With HSE06, we obtain for AlSb in F-43m a N$_{v}$*K* for holes (HSE06) of 2.0, a minimum effective mass of holes over all directions at the HSE06 level of 0.38 m_0, a HSE06-calculated hole mass m$_{h}$ along the highest-mass direction of 0.38 m_0, a smallest HSE06-calculated vertical energy distance from the hole band to the next band near the VB edge of 0.00 eV, an assured N$_{v}$*K* for holes (HSE06) of 2.0 and an assured hole DOS mass m$_{dh}$ calculated with the HSE06 hybrid functional of 0.61 m_0.
Calculations on monoclinic Ag2HgSnTe2S2 in C2 with HSE06 yield a N$_{v}$*K* for holes (HSE06) of 0.9, a minimum effective mass of holes over all directions at the HSE06 level of 0.32 m_0, a HSE06-calculated hole mass m$_{h}$ along the highest-mass direction of 0.95 m_0, a smallest HSE06-calculated vertical energy distance from the hole band to the next band near the VB edge of 0.12 eV, an assured N$_{v}$*K* for holes (HSE06) of 0.9 and an assured hole DOS mass m$_{dh}$ calculated with the HSE06 hybrid functional of 0.48 m_0.
Calculations on CuAlSi$_{2}$P$_{4}$ in I$\bar{4}$, #82 with HSE06 yield a N$_{v}$*K* for holes (HSE06) of 2.3, a minimum effective mass of holes over all directions at the HSE06 level of 0.49 m_0, a HSE06-calculated hole mass m$_{h}$ along the highest-mass direction of 0.55 m_0, a smallest HSE06-calculated vertical energy distance from the hole band to the next band near the VB edge of 0.03 eV, an assured N$_{v}$*K* for holes (HSE06) of 2.3 and an assured hole DOS mass m$_{dh}$ calculated with the HSE06 hybrid functional of 0.91 m_0.